We ran r²SCAN on In3Ag8Sr3 (Immm, No. 71) and found that its energy above hull (E_hull) is 59 meV/atom, its cohesive energy per atom is 2.80 eV/atom, its electronic DOS g(E_F) is 0.48 per eV per atom, its bare linear specific-heat coefficient γ_b is 15.8 mJ/(mol K²) and its density ρ is 7.27 g cm⁻³.
When Pt12Ni3V (P4/mmm, No. 123) is calculated with r²SCAN, the energy above hull (E_hull) is 15 meV/atom, the cohesive energy per atom is 5.63 eV/atom, the electronic DOS g(E_F) is 1.16 per eV per atom, the bare linear specific-heat coefficient γ_b is 43.7 mJ/(mol K²), the density ρ is 18.53 g cm⁻³ and the ΔH_f (incl. SOC) is -0.197 eV/atom.
We ran r²SCAN on Co6WTa (P-6m2, No. 187) and found that its energy above hull (E_hull) is 56 meV/atom, its cohesive energy per atom is 5.53 eV/atom, its electronic DOS g(E_F) is 0.53 per eV per atom, its bare linear specific-heat coefficient γ_b is 10.08 mJ/(mol K²), its density ρ is 12.71 g cm⁻³ and its ΔH_f (incl. SOC) is 0.004 eV/atom.
We ran r²SCAN on SnInCu2 (Amm2, No. 38) and found that its energy above hull (E_hull) is 79 meV/atom, its cohesive energy per atom is 3.31 eV/atom, its electronic DOS g(E_F) is 0.30 per eV per atom, its bare linear specific-heat coefficient γ_b is 2.80 mJ/(mol K²), its density ρ is 8.42 g cm⁻³ and its ΔH_f (incl. SOC) is 0.050 eV/atom.
When ScMg2Rh5P2 (P4/mbm) is calculated with r²SCAN, the energy above hull (E_hull) is 93 meV/atom, the cohesive energy per atom is 4.94 eV/atom, the electronic DOS g(E_F) is 0.32 per eV per atom, the bare linear specific-heat coefficient γ_b is 7.4 mJ/(mol K²) and the density ρ is 7.38 g cm⁻³.
We ran r²SCAN on Ni4TmP2 (P4_2/mnm, No. 136) and found that its energy above hull (E_hull) is 0.0 meV/atom, its electronic DOS g(E_F) is 0.68 per eV per atom, its bare linear specific-heat coefficient γ_b is 11.20 mJ/(mol K²) and its density ρ is 8.85 g cm⁻³.
We ran r²SCAN on Ta2NbMn (P4/mmm) and found that its energy above hull (E_hull) is 69 meV/atom, its cohesive energy per atom is 6.39 eV/atom, its electronic DOS g(E_F) is 0.65 per eV per atom, its bare linear specific-heat coefficient γ_b is 6.16 mJ/(mol K²), its density ρ is 13.14 g cm⁻³ and its ΔH_f (incl. SOC) is -0.008 eV/atom.
We ran r²SCAN on Ga3Pd4ScLa2 (P-4m2, No. 115) and found that its energy above hull (E_hull) is 31 meV/atom, its cohesive energy per atom is 4.55 eV/atom, its electronic DOS g(E_F) is 0.65 per eV per atom, its bare linear specific-heat coefficient γ_b is 15.4 mJ/(mol K²) and its density ρ is 7.86 g cm⁻³.
When InRh2Si2 (I4/mmm, No. 139) is calculated with r²SCAN, the energy above hull (E_hull) is 57 meV/atom, the cohesive energy per atom is 5.14 eV/atom, the electronic DOS g(E_F) is 0.26 per eV per atom, the bare linear specific-heat coefficient γ_b is 3.00 mJ/(mol K²) and the density ρ is 7.99 g cm⁻³.
We ran r²SCAN on Sc5IrAl4 (P4/mmm) and found that its energy above hull (E_hull) is 42 meV/atom, its cohesive energy per atom is 4.77 eV/atom, its electronic DOS g(E_F) is 0.39 per eV per atom, its bare linear specific-heat coefficient γ_b is 9.2 mJ/(mol K²), its density ρ is 4.68 g cm⁻³ and its ΔH_f (incl. SOC) is -0.604 eV/atom.
We ran r²SCAN on Pd15Fe4Te (P4/mmm, No. 123) and found that its energy above hull (E_hull) is 32 meV/atom, its cohesive energy per atom is 4.28 eV/atom, its electronic DOS g(E_F) is 0.61 per eV per atom, its bare linear specific-heat coefficient γ_b is 29.0 mJ/(mol K²), its density ρ is 10.87 g cm⁻³ and its ΔH_f (incl. SOC) is -0.152 eV/atom.
We ran r2SCAN+U on Cr2P3O10 (P2_1/m, No. 11) and found that its energy above hull (E_hull) is 62 meV/atom, its electronic DOS g(E_F) is 0.18 per eV per atom, its bare linear specific-heat coefficient γ_b is 6.3 mJ/(mol K²) and its density ρ is 3.43 g cm⁻³.
When PtNi6Fe (P-6m2, No. 187) is calculated with r²SCAN, the energy above hull (E_hull) is 61 meV/atom, the cohesive energy per atom is 4.84 eV/atom, the electronic DOS g(E_F) is 1.24 per eV per atom, the bare linear specific-heat coefficient γ_b is 23.36 mJ/(mol K²), the density ρ is 10.98 g cm⁻³ and the ΔH_f (incl. SOC) is -0.061 eV/atom.
We ran r²SCAN on HfTaCo4 (F-43m) and found that its energy above hull (E_hull) is 78 meV/atom, its cohesive energy per atom is 5.69 eV/atom, its electronic DOS g(E_F) is 0.80 per eV per atom, its bare linear specific-heat coefficient γ_b is 11.34 mJ/(mol K²), its density ρ is 12.48 g cm⁻³ and its ΔH_f (incl. SOC) is -0.157 eV/atom.
When Sr4Pt (Cmce) is calculated with r2SCAN+rVV10, the energy above hull (E_hull) is 1 meV/atom, the cohesive energy per atom is 3.21 eV/atom, the electronic DOS g(E_F) is 0.64 per eV per atom, the bare linear specific-heat coefficient γ_b is 7.55 mJ/(mol K²), the density ρ is 4.02 g cm⁻³ and the ΔH_f (incl. SOC) is -0.405 eV/atom.
We ran r²SCAN on Co5Mn6Ge (Cmmm, No. 65) and found that its energy above hull (E_hull) is 43 meV/atom, its cohesive energy per atom is 4.10 eV/atom, its electronic DOS g(E_F) is 0.56 per eV per atom, its bare linear specific-heat coefficient γ_b is 15.8 mJ/(mol K²) and its density ρ is 7.96 g cm⁻³.
We ran r²SCAN on CoMgLa2Ba (P4/mmm, No. 123) and found that its energy above hull (E_hull) is 122 meV/atom, its cohesive energy per atom is 3.22 eV/atom, its electronic DOS g(E_F) is 0.78 per eV per atom, its bare linear specific-heat coefficient γ_b is 9.20 mJ/(mol K²) and its density ρ is 5.16 g cm⁻³.
When Rh2NiNb (P4/mmm, No. 123) is calculated with r²SCAN, the energy above hull (E_hull) is 2 meV/atom, the cohesive energy per atom is 5.97 eV/atom, the electronic DOS g(E_F) is 0.40 per eV per atom, the bare linear specific-heat coefficient γ_b is 3.80 mJ/(mol K²) and the density ρ is 10.79 g cm⁻³.
We ran r²SCAN on Cu2Pt8Sb (C2/m, No. 12) and found that its energy above hull (E_hull) is 80 meV/atom, its cohesive energy per atom is 5.19 eV/atom, its electronic DOS g(E_F) is 0.79 per eV per atom, its bare linear specific-heat coefficient γ_b is 20.5 mJ/(mol K²), its density ρ is 18.04 g cm⁻³ and its ΔH_f (incl. SOC) is -0.093 eV/atom.
We ran r²SCAN on ZnZr3 (Pmma, No. 51) and found that its energy above hull (E_hull) is 59 meV/atom, its cohesive energy per atom is 4.74 eV/atom, its electronic DOS g(E_F) is 0.73 per eV per atom, its bare linear specific-heat coefficient γ_b is 6.84 mJ/(mol K²) and its density ρ is 6.76 g cm⁻³.
We ran r²SCAN on Pt2Ir2Co3 (C2/m, No. 12) and found that its energy above hull (E_hull) is 77 meV/atom, its cohesive energy per atom is 5.70 eV/atom, its electronic DOS g(E_F) is 0.86 per eV per atom, its bare linear specific-heat coefficient γ_b is 14.21 mJ/(mol K²), its density ρ is 16.91 g cm⁻³ and its ΔH_f (incl. SOC) is -0.015 eV/atom.
We ran r²SCAN on GaPt2Mg3Y3 (P-62m, No. 189) and found that its energy above hull (E_hull) is 58 meV/atom, its cohesive energy per atom is 4.34 eV/atom, its electronic DOS g(E_F) is 0.73 per eV per atom, its bare linear specific-heat coefficient γ_b is 15.48 mJ/(mol K²), its density ρ is 6.82 g cm⁻³ and its ΔH_f (incl. SOC) is -0.806 eV/atom.
We ran r²SCAN on Sn4Zn4Ba3 (Immm, No. 71) and found that its energy above hull (E_hull) is 12 meV/atom, its cohesive energy per atom is 2.83 eV/atom, its electronic DOS g(E_F) is 0.25 per eV per atom, its bare linear specific-heat coefficient γ_b is 6.4 mJ/(mol K²), its density ρ is 6.01 g cm⁻³ and its ΔH_f (incl. SOC) is -0.553 eV/atom.
We ran r²SCAN on TaRb2Te3O12 (R-3m, No. 166) and found that its energy above hull (E_hull) is 19 meV/atom, its cohesive energy per atom is 4.49 eV/atom, its electronic DOS g(E_F) is 0.15 per eV per atom, its bare linear specific-heat coefficient γ_b is 6.3 mJ/(mol K²), its density ρ is 5.60 g cm⁻³ and its ΔH_f (incl. SOC) is -1.678 eV/atom.